DFT results

compound, space group, method, remark, result
hexagonal HfV, #187, GGA-PBEsol, another spin order may be lower, total spin moment 1.09 μB/formula unit
Mo9O23F8, P1, r2SCAN+U+rVV10, -, magnetic moment 0.00 μB per formula unit
Mg3W5Ag2, Imma, r2SCAN meta-GGA, -, magnetic moment 0.00 μB per formula unit
tetragonal Zr15WO32, #121, PBE0, the magnetic order is undecided, net moment 2.00 μB/formula unit
rhombohedral Ti5Mo2, #166, r2SCAN meta-GGA, -, magnetic moment per formula unit 0.68 μB
orthorhombic BaZn2AsP, #62, r2SCAN meta-GGA, -, M_tot per f.u. 0.00 μ_B
monoclinic Sr2MgIn2N4, #12, r2SCAN meta-GGA, -, net moment 0.00 μB/formula unit
WSeS, C2/m, r2SCAN+rVV10, -, total magnetic moment 0.00 μB/formula unit
rhombohedral BaNb2O3(AsO4)2, #166, r2SCAN meta-GGA, -, total spin moment 0.00 μB/formula unit
tetragonal Fe4CoPtNi2, #123, GGA-PBE, another spin order may be lower, magnetic moment 13.49 μB per formula unit
tetragonal Fe2IrSi, #129, r2SCAN meta-GGA, -, net magnetic moment 5.13 μB/formula unit
cubic Zr7MoN8, #225, r2SCAN+rVV10, -, magnetic moment 0.00 μB per formula unit
tetragonal TaFeIr2, #119, optB88-vdW, not the ground state, total magnetic moment per formula unit 2.40 μB
orthorhombic ScAl2N3, #36, r2SCAN meta-GGA, -, M_tot per f.u. 0.00 μ_B
TiAg, Pm-3m, r2SCAN+SOC, doubtful; another spin order may be lower, net magnetic moment 1.27 μB per formula unit
monoclinic Fe3Pd4Ni2, #12, GGA-PBEsol, another spin order may be lower, total magnetic moment per formula unit 11.29 μB
Ta2MnFe, P4/mmm, WC, -, total magnetic moment 0.77 μB per formula unit
tetragonal Fe6Sc2N, #123, PBEsol+SOC, another spin order may be lower, magnetic moment 9.46 μB per formula unit
tetragonal C4H12Br2CuN20, #104, PBEsol+D3(BJ), another spin order may be lower, M_tot per f.u. 1.00 μ_B
trigonal RbAg3Se2, #164, r2SCAN meta-GGA, -, net magnetic moment 0.00 μB per formula unit
monoclinic Co3IrNi2, #10, GGA-PBEsol, another spin order may be lower, total spin moment 6.38 μB per formula unit
Li2SrCr2Se5, P3, r2SCAN meta-GGA, the magnetic order is undecided, total magnetic moment 6.0 μB/formula unit
triclinic LiVI4, #2, r2SCAN+U+rVV10, -, net moment 2.00 μB/formula unit
hexagonal Mn3IrN, #194, r2SCAN meta-GGA, -, magnetic moment 3.39 μB per formula unit